First-principles data

NiIrW$_{2}$ (Pmm2) | optB86b-vdW | unit-cell volume (4 atoms): 56.57 Å³
NaMg$_{6}$AlGe$_{3}$O$_{14}$HF (P$\bar{1}$) | r2SCAN | unit-cell volume: 592.4 Å³ | number of formula units Z: 2
CoFe$_{4}$Mn$_{3}$ (C2/m) | MEAM (force field) | unit cell volume (16 atoms): 188.8 Å³ | volume per atom: 11.80 Å³
In2BiP (I-42d) | HSE06 | cell volume (Z = 4): 501.3 Å³ | volume per atom: 31.33 Å³
CdAs$_{2}$ (Pna2$_{1}$) | HSE06 | cell volume V: 330.4 Å³ | number of atoms in the cell: 12
PbI2 (P63/mmc) | HSE06+D3 | cell volume: 238.9 Å³ | number of atoms in the cell: 6
SbTe (Fm$\bar{3}$m) | LAK | conventional cell volume: 265.7 Å³ | number of atoms in the cell: 8
Heusler Rh2CuSn (Fm-3m) | LDA | unit cell volume (16 atoms): 224.2 Å³ | volume per atom: 14.01 Å³
AlInPAs (Cm) | PBEsol | volume of the unit cell: 383.6 Å³ | number of atoms in the cell: 16 | volume per atom: 23.98 Å³
MnMgCs$_{2}$F$_{6}$ (R3m) | r2SCAN+U | unit cell volume (hexagonal axes, 60 atoms): 996.6 Å³ | volume per atom: 16.61 Å³
PaRhKS$_{3}$ (Cmcm) | r2SCAN | volume of the conventional unit cell: 555.1 Å³ | number of atoms in the cell: 24
HfAg (P4/nmm) | PBEsol | unit cell volume: 75.32 Å³ | number of atoms in the cell: 4